* Au2Hf3Os2 [I4/mmm]: r2SCAN cell volume 244.9 Å³, number of atoms in the cell 14, volume per atom 17.49 Å³
* Ag2SeSnTe2 [Cmc21]: r2SCAN+rVV10 cell volume 743.5 Å³, number of formula units Z 4, volume per atom 30.98 Å³
* GeS [R-3m]: rVV10 (remark: doubtful: it relaxed to a cell whose proportions differ from the given one's by over 8%) cell volume (hexagonal axes) 272.3 Å³, number of atoms in the cell 12
* KTaO2 [P63/mmc]: SevenNet-0+D3(BJ) (machine-learned potential) cell volume (Z = 2) 104.1 Å³, volume per atom 13.02 Å³
* AsIn4P3 [Pm]: PBEsol cell volume 208.4 Å³, number of formula units Z 1, volume per atom 26.05 Å³
* SrMg6Ga2 [P4/mmm]: SCAN cell volume 210.5 Å³, number of atoms in the cell 9
* CuGaO4Sc [R3m]: PBEsol cell volume (hexagonal axes, 21 atoms) 233.7 Å³
* C15 HfMo2: PW91 cell volume 435.0 Å³, number of atoms in the cell 24
* Al4CuRu [C2/m]: HSE06 cell volume 167.2 Å³, number of formula units Z 2
* Mn2FeO4Br [P4/nmm]: PBE cell volume (16 atoms) 274.1 Å³, volume per atom 17.13 Å³
* S5Y3 [P21/c]: r2SCAN+rVV10 cell volume 683.2 Å³, number of atoms in the cell 32
* In2Ni6Sc3Zn [Immm]: HISS cell volume 348.4 Å³, number of formula units Z 2, volume per atom 14.52 Å³